monoclinic ordered Sn₀.₃₇₅Si₀.₁₂₅Ge₀.₅ (Cm, no. 8) (uniaxially strained by +1.5% along [001]) was studied in r²SCAN, where its maximum first-shell bond length around germanium equals 2.659 angstrom and its mean ε_trans equals -0.337 %.
Within r²SCAN, orthorhombic Si₂Ge₃C (Imm2, no. 44) (under biaxial strain of -0.5% in the (001) plane) is found to have a maximum first-shell bond length around germanium of 2.393 angstrom and a strain perpendicular to the (001) plane of 0.355 %.